First-principles data

formula	space group	case	method	H adsorption energy (HSE06) [eV]
WGeAs	C2/m, #12	(20-1) surface plane	the study of adsorption in HSE06 (starting from r2SCAN's structures)	-0.56